DFT results

With r2SCAN, we obtain for CuAu-ordered AIS a cell volume V of 98.10 Å³ and a number of formula units Z of 1.
Calculations on Sr₂TaVO₇ (Cmcm, No. 63) with PBE+U yield a unit cell volume of 588.7 Å³ and a number of atoms in the cell of 44.
Calculations on Zr2TiIr3 (Imma) with r2SCAN yield a cell volume V (Z = 4) of 399.1 Å³.
Calculations on Ca₅Ta₄O₁₅ (P3̄m1, No. 164) with r2SCAN yield a cell volume of 305.3 Å³ and a number of formula units Z of 1.
Calculations on 1T-tantalum diselenide with optB88-vdW yield a unit cell volume (Z = 1) of 68.70 Å³ and a volume per atom of 22.90 Å³.
With r2SCAN, we obtain for Zn₂AuInTe₄ (I4̄, No. 82) a cell volume V (16 atoms) of 493.0 Å³ and a volume per atom of 30.81 Å³.
With MACE-MPA-0 (machine-learned potential), we obtain for Ca₂RuBiO₆ (Fm3̄m, No. 225) a unit-cell volume (40 atoms) of 588.7 Å³.
Calculations on Ta₂CN (P3m1, No. 156) with r²SCAN+rVV10 yield a volume of the conventional unit cell (Z = 1) of 53.55 Å³.